tetragonal CsAuBr3 perovskite was studied in revPBE, where its volume of the conventional unit cell equals 860.0 Å³ and its number of atoms in the cell equals 20.
Within SevenNet-l3i5 (machine-learned potential), Al4MgZnO8 (F-43m, no. 216) is found to have a unit-cell volume of 546.3 Å³ and a number of formula units Z of 4.
CdHg2ZnTe4 (P-4m2, no. 115) was studied in PET-MAD-S 1.6+D3(BJ) (machine-learned potential), where its volume of the conventional unit cell equals 263.4 Å³ and its number of formula units Z equals 1.
γ-copper monoiodide (F-43m, no. 216) was studied in r2SCAN, where its unit cell volume equals 218.6 Å³, its number of atoms in the cell equals 8 and its volume per atom equals 27.32 Å³.